Simulation summary

r2SCAN+rVV10 run on monoclinic Cu2GaInSe2Te2 (C2), V_Se (q = 0) center, Se-rich growth conditions finished: formation energy E_f = 2.56 eV
HSE06 + spin-orbit coupling run on cubic Na3PSe4 (I-43m), electrons finished: S at carrier concentration 1e+18 cm⁻³ and T = 300 K = -406 uV/K, S at carrier concentration 1e+19 cm⁻³ and T = 300 K = -215 uV/K, S at carrier concentration 1e+20 cm⁻³ and T = 300 K = -69 uV/K
r²SCAN run on monoclinic Nb3Te4 (niobium telluride) (C2/m) finished: single-crystal elastic constant C11 = 123 GPa, single-crystal elastic constant C12 = 36.1 GPa, single-crystal elastic constant C13 = 31.7 GPa, single-crystal elastic constant C22 = 119 GPa, single-crystal elastic constant C23 = 44.8 GPa, single-crystal elastic constant C33 = 160 GPa
r2SCAN+rVV10 run on monoclinic Tl5AcTe4 (thallium actinium telluride) (C2/m) finished: 5s orbital population per Te atom (occupied states) = 1.7, occupied Te 5s band center relative to the valence band maximum = -10.34 eV, 5p orbital population per Te atom (occupied states) = 4.4, occupied Te 5p band center relative to the valence band maximum = -1.69 eV
r²SCAN run on ZnSeO4·H2O (C2/c), (010) surface, ending in 2 O over 2 H, from the bulk band edges finished: surface EA = 5.19 eV
PET-OMat-S (machine-learned potential) run on tetragonal intermetallic V7Ir (I4/mmm) finished: C44 = 52.09 GPa, ν_VRH = 0.353, polycrystalline longitudinal sound velocity = 5.869 km/s, speed of sound (shear waves, polycrystal) = 2.799 km/s, ΘD (elastic) = 394.1 K
r²SCAN run on ScAgAuZn (F-43m) finished: 3d orbital population per Zn atom (occupied states) = 10, normalized first moment of the occupied Zn 3d projected density of states about EF = -7.47 eV
r2SCAN+rVV10 run on Cs3GaSe3 (P21/c) finished: max. phonon frequency = 267 1/cm, frequency of the uppermost LO branch as q → 0 = 267 1/cm, mean vibrational frequency = 99 1/cm, Debye temp. (from avg. phonon frequency) = 189 K, largest phonon band gap = 39 1/cm, energy of zero-point lattice vibrations = 18.3 meV atom⁻¹
r²SCAN run on kononovite (FMgNaO4S) finished: electron Fröhlich parameter αe = 4.32, electron polaron stabilization energy = 214 meV, electron polaron mass = 1.5 m₀, αh = 17.7, averaged LO-phonon energy ELO = 46 meV
r²SCAN run on orthorhombic Sc3CuO (scandium copper oxide) (Cmcm) finished: single-crystal elastic constant C44 = 47.5 GPa, single-crystal elastic constant C55 = 71.2 GPa, single-crystal elastic constant C66 = 49.8 GPa
HSE03 run on YCu4Si2 (I4/mmm) finished: calculated band gap = 0.00 eV
r2SCAN+rVV10 run on triclinic C9H16B10O (P-1) finished: Vzz(O) = 14.7 ×10²¹ V/m², asymmetry parameter η of the O EFG tensor = 0.39, magnitude of the O quadrupole coupling constant = 9.08 MHz, position of the highest-frequency peak in the oxygen NQR spectrum = 2.65 MHz
r²SCAN run on Ti3Sn (Pm-3m) finished: Vzz(Ti) = -2.39 ×10²¹ V/m², asymmetry parameter η of the Ti EFG tensor = 0.00, magnitude of the Ti quadrupole coupling constant = 14.3 MHz, position of the highest-frequency peak in the titanium NQR spectrum = 3.06 MHz, Vzz(Sn) = 0.00 ×10²¹ V/m²
r²SCAN run on orthorhombic intermetallic Ni2RhIn3 (Cmmm), (1 1 0) surface, spin-paired calculation finished: work function Φ = 4.13 eV
r²SCAN run on monoclinic intermetallic TiAu6 (P21/m) finished: density ρ = 16.96 g/cc, cohesion energy = 3.80 eV atom⁻¹, total density of states (TDOS) at EF = 0.386 per eV per atom
r2SCAN+U run on monoclinic Na4CoO3 (sodium cobalt oxide) (Cc) finished: avg. Bader vol. (Na) = 9.3 Å^3, avg. Bader vol. (Co) = 18.2 Å^3, avg. Bader vol. (O) = 20.2 Å^3
r2SCAN+U run on orthorhombic O12P4V (Pbcn) finished: effective density of states in the valence band at 300 K = 4.4e+20 cm⁻³, energy separation to the next valence band of the same spin = 0.00 eV, energy distance to the opposite-spin VBM = 0.95 eV
r²SCAN run on hexagonal Ba3C3CoN3 (P63/m) finished: r2SCAN-calculated gap in the absence of spin-orbit effects = 0.79 eV
r²SCAN run on Ti2CuAg (P4mm) (remark: metallic, and in good metals electrons carry most of the heat) finished: electronic thermal conductivity κe at 300 K estimated using the Wiedemann-Franz law = 35 W m-1 K-1, K/G = 2.26, longitudinal sound velocity vL = 5.47 km/s, transverse wave speed cT = 2.88 km/s, Debye sound velocity vD = 3.22 km/s, TD = 385 K, minimum lattice thermal conductivity = 1.0 W m-1 K-1
r2SCAN+rVV10 run on orthorhombic ZrSnSe4 (zirconium tin selenide) (Imm2) finished: vib. free energy (50 K) = 25 meV atom⁻¹, vib. free energy (100 K) = 19 meV atom⁻¹, vib. free energy (200 K) = -5 meV atom⁻¹, vib. free energy (298 K) = -41 meV atom⁻¹, vib. free energy (600 K) = -193 meV atom⁻¹, vib. free energy (1000 K) = -455 meV atom⁻¹
r2SCAN+rVV10 run on Hg3Te2Br2 (I213) finished: single-crystal elastic constant C11 = 26.4 GPa, single-crystal elastic constant C12 = 20.8 GPa, single-crystal elastic constant C44 = 9.9 GPa
r²SCAN run on BaPtGe2 (Cmcm) finished: average volume per atom = 23.5 Å³ per atom
r²SCAN run on VMo2Si (Ama2) finished: 3d orbital population per V atom (occupied states) = 4.0, normalized first moment of the occupied V 3d projected density of states about EF = -2.08 eV, 4d orbital population per Mo atom (occupied states) = 5.4, normalized first moment of the occupied Mo 4d projected density of states about EF = -2.87 eV, 3p orbital population per Si atom (occupied states) = 2.9, normalized first moment of the occupied Si 3p projected density of states about EF = -4.13 eV
SG4 run on trigonal intermetallic CoCuIn3 (P3m1), Sn_In center (next to 3 Co and 3 Cu), 1/18 substitution finished: electronic DOS in a window of about ±0.4 eV centered on the Fermi energy = 0.417 states/eV per atom